{"formula": "orthorhombic Ac3Bi2Te", "sg": "Immm, orthorhombic", "xc": "Eliashberg theory (on r2SCAN's linear response, with PBEsol's spin-orbit correction)", "r2SCAN electronic specific heat coefficient γ, including any spin-orbit correction [mJ/(mol K²)]": 6.17, "r2SCAN superconducting critical temperature from the anisotropic Eliashberg equations with any spin–orbit coupling (SOC) correction applied [K]": 0.0, "EPC constant λ (r2SCAN, SOC-corrected where applicable)": 0.24, "isotropic Eliashberg T_c (r2SCAN, SOC-corrected where applicable) [K]": 0.0, "electron–phonon coupling constant times mean square phonon energy [meV²]": 23.3, "ω_log (r2SCAN, with any SOC correction) [meV]": 9.0}
{"formula": "Ta3Te2", "sg": "I4/mmm", "xc": "Eliashberg theory (on r2SCAN's linear response, with PBEsol's spin-orbit correction)", "r2SCAN electronic specific heat coefficient γ, including any spin-orbit correction [mJ/(mol K²)]": 9.43, "r2SCAN superconducting critical temperature from the anisotropic Eliashberg equations with any spin–orbit coupling (SOC) correction applied [K]": 1.8, "EPC constant λ (r2SCAN, SOC-corrected where applicable)": 0.55, "isotropic Eliashberg T_c (r2SCAN, SOC-corrected where applicable) [K]": 1.4, "clean-limit London penetration depth (r2SCAN, with any spin-orbit correction) [nm]": 63, "r2SCAN superconducting coherence length in the clean limit, including any spin-orbit correction [nm]": 318}
{"formula": "orthorhombic Zr6Tc5Pt", "sg": "Immm, orthorhombic", "xc": "Eliashberg theory (on r2SCAN's linear response, with PBEsol's spin-orbit correction)", "r2SCAN electronic specific heat coefficient γ, including any spin-orbit correction [mJ/(mol K²)]": 22.60, "r2SCAN superconducting critical temperature from the anisotropic Eliashberg equations with any spin–orbit coupling (SOC) correction applied [K]": 0.0, "total EPC strength": 0.31, "isotropic Eliashberg T_c [K]": 0.0, "λ⟨ω²⟩ (r2SCAN, with any SOC correction) [meV²]": 135, "ω_log (r2SCAN, with any SOC correction) [meV]": 19.4}
{"formula": "rhombohedral TiSnS2", "sg": "R-3m, rhombohedral", "xc": "Eliashberg theory (on r2SCAN's linear response, with PBEsol's spin-orbit correction)", "r2SCAN electronic specific heat coefficient γ, including any spin-orbit correction [mJ/(mol K²)]": 9.61, "r2SCAN superconducting critical temperature from the anisotropic Eliashberg equations with any spin–orbit coupling (SOC) correction applied [K]": 6.3, "total EPC strength": 0.78, "isotropic Eliashberg T_c (r2SCAN, SOC-corrected where applicable) [K]": 4.1, "relative width of the superconducting gap distribution on the Fermi surface in r2SCAN, with any spin-orbit coupling correction [%]": 149, "clean-limit London penetration depth (r2SCAN, with any spin-orbit correction) [nm]": 52}
{"formula": "cubic Y4N3", "sg": "I-43m, cubic", "case": "spin-orbit: if heavy", "xc": "r2SCAN with the coupling to phonons", "r2SCAN electronic specific heat coefficient γ, including any spin-orbit correction [mJ/(mol K²)]": 6.42}
{"formula": "trigonal HfZr2C3", "sg": "P-3m1, trigonal", "xc": "Eliashberg theory (on r2SCAN's linear response, with PBEsol's spin-orbit correction)", "r2SCAN electronic specific heat coefficient γ, including any spin-orbit correction [mJ/(mol K²)]": 1.78, "r2SCAN superconducting critical temperature from the anisotropic Eliashberg equations with any spin–orbit coupling (SOC) correction applied [K]": 0.0, "total EPC strength": 0.18, "isotropic Eliashberg T_c [K]": 0.0, "λ⟨ω²⟩ (r2SCAN, with any SOC correction) [meV²]": 453, "ω_log (r2SCAN, with any SOC correction) [meV]": 40.7}
{"formula": "orthorhombic LaZn2", "sg": "Imma, orthorhombic", "xc": "r2SCAN with the coupling to phonons", "r2SCAN electronic specific heat coefficient γ, including any spin-orbit correction [mJ/(mol K²)]": 13.05}
{"formula": "monoclinic Si3B11", "sg": "Cm, monoclinic", "case": "spin-orbit: if heavy", "xc": "r2SCAN with the coupling to phonons", "r2SCAN electronic specific heat coefficient γ, including any spin-orbit correction [mJ/(mol K²)]": 9.68}
{"formula": "orthorhombic Nb5Ga", "sg": "Cmmm, orthorhombic", "xc": "r2SCAN with the coupling to phonons", "r2SCAN electronic specific heat coefficient γ, including any spin-orbit correction [mJ/(mol K²)]": 22.76}
{"formula": "trigonal Mg4B4O", "sg": "P-3m1, trigonal", "case": "spin-orbit: if heavy", "xc": "r2SCAN with the coupling to phonons", "r2SCAN electronic specific heat coefficient γ, including any spin-orbit correction [mJ/(mol K²)]": 7.89}
{"formula": "rhombohedral CoNi4Zn2Si8", "sg": "R-3m, rhombohedral", "case": "spin-orbit: if heavy", "xc": "r2SCAN with the coupling to phonons", "r2SCAN electronic specific heat coefficient γ, including any spin-orbit correction [mJ/(mol K²)]": 15.07}
{"formula": "rhombohedral Sc3Zr2Mo4C9", "sg": "R-3m, rhombohedral", "case": "spin-orbit: if heavy", "xc": "r2SCAN with the coupling to phonons", "r2SCAN electronic specific heat coefficient γ, including any spin-orbit correction [mJ/(mol K²)]": 40.08}